## CaGaGe (space group P6₃/mmc, hexagonal), interstitial Ca diffusion, path: the easiest
r2SCAN on a learned potential's paths results
migration barrier: 0.81 eV

## ZnTe, interstitial Ni diffusion, zinc-blende, neutral
HSE06 hybrid DFT results
remark: this method missed its lab check
migration barrier (in all three dimensions): 0.40 eV